First-principles data

| formula | symmetry | case | theory | remark | result |
|---|---|---|---|---|---|
| cubic SrLa2Se4 | Fd-3m, no. 227 | - | PET-OMAD-S (machine-learned potential) | - | formation energy per atom -1.79 eV/atom |
| monoclinic Hf5InPt4 | C2/m, no. 12 | - | DFT-r2SCAN | - | cell volume per atom 21.1 Å³/atom |
| Zn3SeS2 | Cc | Se vacancy | r2SCAN with HSE06 band edges | further charges may be stable | PL FWHM (300 K, electron capture, initial charge +1) 0.59 eV |
| monoclinic Na2DyHoTe4 | P2/m, no. 10 | - | r2SCAN+rVV10 shifted to the HSE06 gap | - | refractive index n (λ → ∞) 2.62; electronic dielectric constant 6.88; n at 589 nm 2.96; long-wavelength birefringence 0.176; 589 nm birefringence 0.321; threshold energy for direct absorption of 1 per micrometer 2.87 eV |
| tetragonal BaCa2LaPd | P4/mmm, no. 123 | - | DFT-r2SCAN | - | unscreened plasma frequency 2.32 eV; square root of the mean-square Fermi velocity 3.33 ×10⁵ m/s; product of electrical resistivity ρ and carrier mean free path λ 32.4 ×10⁻¹⁶ Ω m²; smallest intraband plasma frequency 2.06 eV; plasma frequency along the direction where it is highest 2.76 eV; resistivity × MFP along the best axis 23.5 ×10⁻¹⁶ Ω m² |
| monoclinic KAlWO5 | C2/c, no. 15 | - | DFT-r2SCAN | - | average Bader charge of K 0.85 e; average Bader charge of Al 2.57 e; average Bader charge of W 3.22 e; average Bader charge of O -1.33 e |
| cubic Mg2C | Fm-3m, no. 225 | - | DD-r2SCANH | - | theoretical E_g (direct) 2.571 eV |
| tetragonal Sr2CaSbBr3 | P4/mmm, no. 123 | - | DFT (LDA) | - | mean electronic dielectric constant ε_∞ 5.197; orientationally averaged refractive index in the long-wavelength limit 2.280 |
| orthorhombic AgHS | Aem2, no. 39 | - | DFT (LDA) | - | lowest optical phonon frequency at Γ (imaginary shown as negative) 50.61 cm^-1 |
| monoclinic SrSnS2 | P21/c, no. 14 | - | r2SCAN+SOC | - | intrinsic σ/τ along the most conductive axis at 900 K 0.00088 ×10¹⁸ per Ω m s; σ_2/τ (undoped, 900 K) 0.00034 ×10¹⁸ per Ω m s; undoped σ/τ along the least conducting axis at 900 K 0.00031 ×10¹⁸ per Ω m s |
| monoclinic Cu11Zn3GeS15 | Cm, no. 8 | wavelength: 555, thickness: 200 | r2SCAN, for the best-conducting or the mean polarisation | - | energy of the first plasmon for the polarisation of highest conductivity or averaged over polarisations 1.96 eV |
| Ag3PO4 | Pmn21 | - | DFT-r2SCAN | - | electron Fröhlich parameter α_e 2.16; electron polaron binding energy 74 meV; electron polaron mass 0.62 m0; Fröhlich polaron coupling constant for holes 6.16; mean longitudinal optical phonon energy 33 meV |
| langasite-type Sr3Ga3TaSi2O14 | - | - | DFT-r2SCAN | - | second-order elastic constant C11 158 GPa; second-order elastic constant C12 68.1 GPa; second-order elastic constant C13 76.1 GPa; second-order elastic constant C33 201 GPa; second-order elastic constant C44 55.2 GPa; second-order elastic constant C14 3.1 GPa |
| SrPd4Au2 | I4/mmm | - | DFT-r2SCAN | - | L* value 77; redness (a*) 2; b* value 7; chroma (C*_ab) 7 |
| orthorhombic Sc2NiRhIn4 | Amm2, no. 38 | - | DFT-r2SCAN | - | ρ × λ (worst axis) 19.1 ×10⁻¹⁶ Ω m² |
| HfZrBiP | P-3m1 | - | DFT-r2SCAN | - | formation energy per atom -1.02 eV/atom |
| β-Ga2O3/β-Al0.75In0.25GaO3 on β-Ga2O3(−201) | - | - | a dielectric-dependent hybrid+SOC | this method failed a lab check: barrier for holes | valence band offset E_v(β-Ga2O3) − E_v(β-Al0.75In0.25GaO3) -0.067 eV |
| Sr4Zr3TiO12 | P-1 | F on O's site, site 2i at 0.44 0.49 0.26, in the growth that favours it most | r2SCAN with HSE06 band edges | further charges may be stable | defect formation energy at the valence band maximum (q = +1) -3.78 eV |
| tetragonal TiMnAl2 | P4/mmm, no. 123 | rhenium substituting for manganese, 1 out of 8 | BEEF-vdW | doubtful: it includes the strain energy of another functional's geometry | substitution energy 0.53 eV |
| hexagonal Zr5Sn3S | P63/mcm, no. 193 | - | DFT-r2SCAN | - | cell volume per atom 21.1 Å³/atom |
| Ca4P6O19 | P-1 | Dy on Ca's site, site 2i at 0.1 0.65 0.33 | DFT-HSE06 | 4f levels left out | E(1+/1-) - E_VBM 4.51 eV; E_CBM - E(1+/1-) 2.93 eV |
| C22H4F10N4O2 | P-1 | - | r2SCAN+rVV10 | - | energy offset between the first and second valence bands 0.46 eV |
| Ca2ScVO6 | P21/c | at 300 K | DFT-r2SCAN | - | cubic force at classical thermal amplitudes (% of harmonic) 15; Γ_4ph as a percentage of Γ_total for heat-carrying phonons 14; 100 × κ_C/(κ_P + κ_C) 34 |
| Ca2MgO3 | Immm | (001) surface, 9.8 Å film | DFT-HSE06 | - | conduction band minimum below the vacuum level 1.00 eV |
| monoclinic MnICl | P21/c, no. 14 | - | DFT-HSE06 | - | theoretical E_g (direct) 3.73 eV; bandgap calculated with spin–orbit coupling (SOC) 3.63 eV |
| Sc2InSbTe2 | P-4m2 | - | DFT-PBEsol | - | formation energy per atom -0.85 eV/atom |
| orthorhombic Ag2HgGeTe2Se2 | Fmm2, no. 42 | - | r2SCAN+SOC | The undoped crystal's own electrons and holes change the coefficient by 10 μV/K or more up to 10¹⁹ per cm³ at 300 K, up to 10²⁰ at 600 K and up to 10²⁰ at 900 K, and the second set's often at heavier doping and lower temperature too. Those values, of which some even have their sign reversed, hang on the overlap, and on giving electrons and holes the same relaxation time. r2SCAN can close a real gap. HSE06 gives these bands a gap of 0.20 eV | undoped Seebeck coefficient at 300 K in the density-of-states scattering model -66 μV K⁻¹; undoped Seebeck coefficient at 600 K in the density-of-states scattering model -86 μV K⁻¹; undoped Seebeck coefficient at 900 K in the density-of-states scattering model -81 μV K⁻¹ |
| Bi2Te3/PbI2 van der Waals heterostructure | - | - | r2SCAN+rVV10 | - | E_b 10.17 meV/Å^2; interlayer distance d 3.734 angstrom |
| hexagonal ZrCo3Si2 | P6/mmm, no. 191 | neutral cobalt-site vacancy, 36-site supercell | DFT-PBEsol | - | density of states within about 0.4 eV of the Fermi energy 0.716 states/eV per atom |
| tetragonal Mo2Al | I4/mcm, no. 140 | - | DFT-HSE06 | - | lowest optical phonon frequency at Γ (imaginary shown as negative) 112.9 cm^-1 |
| monoclinic Ag3In(AsO4)2 | C2/m, no. 12 | conduction electrons | r2SCAN+SOC | The undoped crystal's own electrons and holes change the coefficient by 10 μV/K or more up to 10¹⁸ per cm³ at 900 K, and the second set's often at heavier doping and lower temperature too. Those values hang on the gap, and on giving electrons and holes the same relaxation time. r2SCAN usually makes a gap too narrow. HSE06 gives these bands a gap of 2.00 eV | maximum PF/τ at 300 K 2.3 ×10¹⁰ W/(m K² s); maximum PF/τ at 600 K 6.4 ×10¹⁰ W/(m K² s); maximum PF/τ at 900 K 12 ×10¹⁰ W/(m K² s) |
| trigonal Hg4SSe3 | P3m1, no. 156 | - | PET-OMAD-S (machine-learned potential) | - | formation energy per atom -0.19 eV/atom |